DFT results

## trigonal Mg₂Ti₄CN (P-3m1)
optB86b-vdW results
unit cell volume: 119.4 Å³
number of formula units Z: 1
volume per atom: 14.93 Å³

## rhombohedral Ba₂SrGe₂ (barium strontium germanide) (R-3)
DFT (r2SCAN) results
cell volume (hexagonal axes, Z = 9): 1652 Å³

## Hg5S2Se2Te (R3m)
DFT-LDA results
cell volume (hexagonal axes): 835.2 Å³
number of formula units Z: 3
volume per atom: 27.84 Å³

## Sr4MgZnB4O12 (C2/m)
DFT (PBE) results
unit-cell volume: 518.5 Å³
number of formula units Z: 2
volume per atom: 11.78 Å³

## tetragonal SrCa₃Hg₂Ge₂ (strontium calcium mercury germanide) (P-4m2)
hybrid DFT (HSE06) results
volume of the unit cell: 214.9 Å³
number of atoms in the cell: 8
volume per atom: 26.86 Å³

## hexagonal K₃YIr₂O₉ (potassium yttrium iridium oxide) (P6₃/mmc)
DFT (r2SCAN) results
conventional cell volume (Z = 4): 831.6 Å³

## Mn2Pt3Au3 (Pmmm)
DFT (r2SCAN) results
cell volume V: 127.1 Å³
number of atoms in the cell: 8
volume per atom: 15.88 Å³

## orthorhombic SnGeO₄ (Cmmm)
DFT-LDA results
cell volume V: 125.7 Å³
number of formula units Z: 2

## cubic MnFe₂Ge (manganese iron germanide) (F-43m)
PET-OMat-S (machine-learned potential) results
unit cell volume: 188.3 Å³
number of formula units Z: 4
volume per atom: 11.77 Å³

## rhombohedral ordered Ba₀.₅Sr₀.₅O (R-3m)
PBEsol+D3(BJ) results
unit cell volume (hexagonal axes, 12 atoms): 218.0 Å³
volume per atom: 18.17 Å³

## monoclinic HfTiMo₂N₄ (hafnium titanium molybdenum nitride) (C2/m)
DFT (PBEsol) results
volume of the unit cell: 162.8 Å³
number of atoms in the cell: 16

## cubic Li₂CuSb (lithium copper antimonide) (F-43m)
DFT (PBEsol) results
unit-cell volume (Z = 4): 244.8 Å³

## 15R-ZnS (R3m)
AM05+U results
volume of the conventional unit cell (hexagonal axes): 567.2 Å³
number of formula units Z: 15

## Zn2TiSnO6 (R3)
DFT (PBEsol) results
cell volume (hexagonal axes): 322.4 Å³
number of atoms in the cell: 30

## Mg3TiRh4 (P4/mmm)
PET-OMAD-S (machine-learned potential) results
cell volume V (8 atoms): 115.3 Å³

## orthorhombic NiSi (nickel silicide) (Pmmm)
DFT (r2SCAN) results
unit cell volume (Z = 1): 21.86 Å³

## monoclinic ordered Si₁.₅Ge₀.₅C (P2₁)
GFN1-xTB (tight binding) results
cell volume V: 187.6 Å³
number of atoms in the cell: 12

## InTaS2 (P-6m2)
r²SCAN+rVV10 results
unit-cell volume (4 atoms): 79.68 Å³
volume per atom: 19.92 Å³

## tetragonal GeTe₂ (P4₁2₁2)
PET-MAD-S 1.6 (machine-learned potential) results
unit cell volume (Z = 4): 415.3 Å³

## tetragonal NaGd₅S₈ (sodium gadolinium sulfide) (I-4)
DFT (PBE) results
unit cell volume: 598.1 Å³
number of atoms in the cell: 28

## rhombohedral Cs₂PbNp₃S₈ (cesium lead neptunium sulfide) (R3m)
r²SCAN+rVV10 results
unit-cell volume (hexagonal axes): 1424 Å³
number of atoms in the cell: 42
volume per atom: 33.90 Å³

## orthorhombic Na₂AuP (sodium gold phosphide) (Cmcm)
optB86b-vdW results
unit-cell volume: 342.9 Å³
number of atoms in the cell: 16

## monoclinic Ga₅AlAs₆ (gallium aluminum arsenide) (Cm)
revPBE results
cell volume V: 592.2 Å³
number of formula units Z: 2
volume per atom: 24.67 Å³

## monoclinic CsScHf₃N₅ (cesium scandium hafnium nitride) (C2/m)
r²SCAN+rVV10 results
unit cell volume: 1441 Å³
number of formula units Z: 8